DFT results

| crystal | space group | functional | maximum altermagnetic spin splitting [eV] | mean altermagnetic band splitting [eV] |
|---|---|---|---|---|
| Fe2O(AsO4) | C2/c | r2SCAN+U | 0.41 | 0.089 |